Computed values

Zr₈C₂N₃ (C2/m), (001) face, Zr termination above Zr and 2 N and, on the other side, 2 Zr termination above C₂N by r2SCAN meta-GGA → mean surface excess energy per unit area 2.40 J m-2, tensile surface stress averaged over both faces and all in-plane directions 2.0 N/m
Sc₃IrGa₃Si₂ (P6̄2m), (101̄1) face, a half-occupied layer of Ga termination above Sc by r2SCAN meta-GGA → mean surface excess energy per unit area 1.63 J m-2, tensile surface stress averaged over both faces and all in-plane directions 0.9 N/m
SrZrGe₂O₇ (C2), (130) face, O termination above O and O and, on the other side, O termination above O and GeO by r2SCAN meta-GGA → mean surface excess energy per unit area 1.24 J m-2, tensile surface stress averaged over both faces and all in-plane directions 1.1 N/m
AgAuP₃ (C2/m), (111) face, Ag termination above P and, on the other side, P termination above P and Au by r2SCAN meta-GGA → mean surface excess energy per unit area 0.62 J m-2, tensile surface stress averaged over both faces and all in-plane directions 0.5 N/m
Mg₂In₃Sn₃ (Pmmm), (001) face, InSn termination above MgIn and, on the other side, MgIn termination above 2 Sn by r2SCAN meta-GGA → mean surface excess energy per unit area 0.53 J m-2, tensile surface stress averaged over both faces and all in-plane directions 1.4 N/m
Co₃ZnC (Pm3̄m), (111) face, C termination above Co₃Zn and, on the other side, Co₃Zn termination above C by r2SCAN meta-GGA → mean surface excess energy per unit area 2.19 J m-2, tensile surface stress averaged over both faces and all in-plane directions 1.8 N/m
enargite-type Cu₃SbS₄, (100) face, CuSbS₂ termination above Cu₂S₂ and, on the other side, Cu₂S₂ termination above CuSbS₂ by r2SCAN meta-GGA → mean surface excess energy per unit area 0.30 J m-2, tensile surface stress averaged over both faces and all in-plane directions 0.4 N/m
AgV₂(P₂O₇)₂ (P1̄), (011̄) face, O termination above Ag, P and O and, on the other side, O termination above P and O by r2SCAN meta-GGA → mean surface excess energy per unit area 0.73 J m-2, tensile surface stress averaged over both faces and all in-plane directions 0.3 N/m
Cu₃In₂GaSe₆ (C2), (201̄) face, 3 Se termination above Cu₃InGa₂ and, on the other side, Se termination above Cu₃In₃Se₄ by r2SCAN meta-GGA → mean surface excess energy per unit area 0.41 J m-2, tensile surface stress averaged over both faces and all in-plane directions 0.3 N/m
MgZn2O3 (Cc), (101) surface, ending in MgZn2O3 over MgZn2O3 by r2SCAN meta-GGA → mean surface excess energy per unit area 1.28 J m-2, tensile surface stress averaged over both faces and all in-plane directions -0.8 N/m
Fe₂B₇ (Pbam), (110) face, Fe₂B₂ termination above Fe₂B₂ and B and, on the other side, FeB₃ termination above 4 B by r2SCAN meta-GGA → mean surface excess energy per unit area 3.02 J m-2, tensile surface stress averaged over both faces and all in-plane directions 4.2 N/m
ZrBe5 (P6/mmm), (10-11) surface, ending in half a plane of Be over Be and Be and, on the other side, ending in half a plane of Be over ZrBe2 by r2SCAN meta-GGA → mean surface excess energy per unit area 2.76 J m-2, tensile surface stress averaged over both faces and all in-plane directions 1.8 N/m